Calculated properties

crystal & symmetry & theory & Vzz at the Ca nucleus [×10²¹ V/m²] & Ca-site field-gradient asymmetry parameter & Ca quadrupolar coupling magnitude [MHz] & highest-frequency Ca NQR line [MHz] & Vzz at the Ti nucleus [×10²¹ V/m²] & Ti-site field-gradient asymmetry parameter \\
\hline
Bi₂CaO₆Ti & R3 & r2SCAN & 2.39 & 0.00 & 2.36 & 0.505 & 3.04 & 0.00 \\